{"compound": "LiCdVO4", "space_group": "Cmcm", "method": "r2SCAN", "volume [Å³/atom]": 12.3}
{"compound": "TaOCl2", "space_group": "C2/m", "method": "r2SCAN+rVV10", "density [g/cm³]": 5.59, "cohesive energy [eV/atom]": 5.61}